With the relaxation of a second structure type (r²SCAN), we obtain for AuGaO2 [R-3m] a DFT band gap change on transformation to the chalcopyrite structure of -0.24 eV and a volume change on transformation to the chalcopyrite structure of 14.4 %.